Computed values

At the r2SCAN+rVV10 level, Li2Ti2Sb2O (I4/mmm, tetragonal) shows a unit cell volume (14 atoms) of 247.2 Å³.
According to vdW-DF3-opt2, VPd (Pnma, orthorhombic) has a unit cell volume of 222.8 Å³ and a number of atoms in the cell of 16.
At the DFT (r2SCAN) level, Sb2S3 (R-3c, rhombohedral) shows a cell volume (hexagonal axes) of 843.8 Å³ and a number of atoms in the cell of 30.
At the rVV10 level, Pt2Si3C3Sn2 (P3m1, trigonal) shows a unit cell volume (Z = 1) of 154.9 Å³.